crystal & space group & method & remark & result \\
\hline
AlO6PtTa & P4_2nm, no. 102 & r2SCAN shifted to the HSE06 gap & - & refractive index in the long-wavelength limit 2.29; ε_∞ 5.26; RI at 589 nm 2.38; optical birefringence (λ → ∞) 0.144; refractive-index anisotropy at 589 nm 0.156; V_d 20 \\
Sn-Zn-W-O glass (cation ratio Sn:Zn:W = 45:40:15) & - & r2SCAN+rVV10 & a learned potential made the glass & high-frequency relative permittivity (ε_∞) 4.22; ε_s 17.2 \\